Simulation summary

We ran r²SCAN on SrTa4O11 (space group P6322) and found that its unit cell volume (32 atoms) is 419.8 Å³.
We ran r²SCAN on NbIr2Cu (space group I4/mmm) and found that its unit cell volume is 115.7 Å³ and its number of atoms in the cell is 8.